| Formula | Symmetry | Theory | Remark | Total magnetic moment [μB/formula unit] |
|---|---|---|---|---|
| Ag32OsO2(N2SO2)7N2 | P1 | r²SCANh | the magnetic order is undecided | 2.00 |
| palladium diantimonide | Pnnm | DFT-r2SCAN | - | 0.00 |
| Pb2BiO6 | P4_2/mnm | DFT-r2SCAN | - | 0.00 |
| Li2NiSn3O8 | R-3m | r²SCAN+U | - | 0.00 |
| CoRu3Pd4Si4 | I-42m | DFT-r2SCAN | another spin order may be lower | 3.37 |
| zinc aluminum telluride | I-42m | r²SCAN+rVV10 | - | 0.00 |
| Ag2V3TeS6 | Pm | DFT-r2SCAN | - | 0.00 |
| BeAl7 | Fm-3m | DFT-r2SCAN | - | 0.00 |
| Co2NiSi | Fm-3m | DFT-r2SCAN | - | 3.27 |
| Sc2CrFe3 | P6_3/mmc | DFT-r2SCAN | - | 2.83 |
| NiCrO2 | P21/m | DFT-r2SCAN | the magnetic order is undecided | 2.0 |
| NaMg2In4 | P4/mmm | DFT-r2SCAN | - | 0.00 |
| Zr3Ti2Sb3 | P6_3/mcm | DFT-r2SCAN | - | 0.00 |
| MnBr3 | Fddd | r²SCAN+rVV10 | - | 0.00 |
| NiFe3O6 | Pc | r²SCAN+U | - | 0.00 |
| W3Pd8Ni12Si6 | Fm-3m | DFT-PBE | - | 0.00 |
| Fe3Co2NiSn6 | Cmmm | DFT-PBE | another spin order may be lower | 6.08 |
| UH2I2 | P-3m1 | r²SCAN+rVV10 | - | 0.00 |
| SrYO2 | Fd-3m | DFT-r2SCAN | - | 0.00 |
| Ti5MoB4C2N2 | R-3m | DFT-r2SCAN | - | 0.00 |
| calcite-type titanium(III) borate | - | DFT-PBE | - | 1.0 |
| Li8Ag24Po5 | P-3 | DFT-r2SCAN | - | 0.00 |
| RbGdSeS | P2/m | MGGAC | another spin order may be lower | 7.00 |
| FeNiP4 | P4/mmm | DFT-PBE | - | 0.00 |